1. La3Al5O12 in Ia-3d: HSE06 optical dielectric constant 3.43, refractive index 1.85, Δn 0.000, normal-incidence reflectivity from ε∞ 0.089, electronic polarizability volume 25.5 Å³ per formula unit
2. orthorhombic MgNiRh in Imma, orthorhombic: r2SCAN (ρλ)_max (worst transport axis) 12.1 ×10⁻¹⁶ Ω m²